Simulation summary

monoclinic FeF4 (C2/c) / r2SCAN+U / magnetic polarization J: 0.00 T / energy by which FM order is favored over the best competing order: -18.2 meV per magnetic atom